Calculated properties

Calculations on Cu6Au12Ge (space group R-3) with DFT (r2SCAN) yield an energy above hull of 62 meV/atom, a cohesive energy of 3.58 eV/atom, a states at Fermi level of 0.28 per eV per atom, an unenhanced Sommerfeld coefficient of 12.7 mJ/(mol K²), a density of 15.58 g/cm³ and a formation energy with spin-orbit coupling of 0.009 eV/atom.
Calculations on HfZr2 (space group P-62m) with DFT (r2SCAN) yield an energy above hull of 41 meV/atom, a cohesive energy of 5.90 eV/atom, a states at Fermi level of 0.72 per eV per atom, an unenhanced Sommerfeld coefficient of 5.13 mJ/(mol K²), a density of 8.64 g/cm³ and a formation energy with spin-orbit coupling of 0.009 eV/atom.
With DFT (r2SCAN), we obtain for Li2AuBi (space group F-43m) an energy above hull of 30 meV/atom, a cohesive energy of 2.68 eV/atom, a states at Fermi level of 0.10 per eV per atom, an unenhanced Sommerfeld coefficient of 0.92 mJ/(mol K²), a density of 9.10 g/cm³ and a formation energy with spin-orbit coupling of -0.453 eV/atom.
Calculations on Rh5Zn4Si (space group P4/mmm) with DFT (r2SCAN) yield an energy above hull of 49 meV/atom, a cohesive energy of 4.35 eV/atom, a states at Fermi level of 0.31 per eV per atom, an unenhanced Sommerfeld coefficient of 7.2 mJ/(mol K²) and a density of 10.18 g/cm³.
With DFT (r2SCAN), we obtain for Zr6RhAu (space group Pm-3) an energy above hull of 66 meV/atom, a cohesive energy of 5.72 eV/atom, a states at Fermi level of 1.26 per eV per atom, an unenhanced Sommerfeld coefficient of 23.84 mJ/(mol K²), a density of 8.61 g/cm³ and a formation energy with spin-orbit coupling of -0.360 eV/atom.
Calculations on AcTl2O (space group P4/nmm) with r2SCAN+rVV10 yield an energy above hull of 0.0 meV/atom, a cohesive energy of 4.55 eV/atom, a states at Fermi level of 0.29 per eV per atom, an unenhanced Sommerfeld coefficient of 2.76 mJ/(mol K²), a density of 10.46 g/cm³ and a formation energy with spin-orbit coupling of -1.731 eV/atom.
With DFT (r2SCAN), we obtain for Ba2Ca3Au4 (space group P21/c) an energy above hull of 0.0 meV/atom, a cohesive energy of 3.45 eV/atom, a states at Fermi level of 0.54 per eV per atom, an unenhanced Sommerfeld coefficient of 11.52 mJ/(mol K²), a density of 7.39 g/cm³ and a formation energy with spin-orbit coupling of -0.790 eV/atom.
With DFT (r2SCAN), we obtain for TiTa3 (space group P4/mmm) an energy above hull of 63 meV/atom, a cohesive energy of 7.08 eV/atom, a states at Fermi level of 1.32 per eV per atom, an unenhanced Sommerfeld coefficient of 12.40 mJ/(mol K²), a density of 13.75 g/cm³ and a formation energy with spin-orbit coupling of 0.048 eV/atom.